Calculations on orthorhombic YB3O6 [#72] with HSE06 yield a calculated bandgap energy of 6.93 eV.
With PBEsol, we obtain for alpha″-Fe8N a calculated bandgap energy of 0.00 eV.